DFT results

r2SCAN+rVV10 predicts that triclinic NiY6I10 (#2) has a C44 of 13.6 GPa, a C55 of 13.8 GPa, a C66 of 14.0 GPa, a C14 of 0.3 GPa, a C15 of -0.3 GPa and a C16 of -0.8 GPa.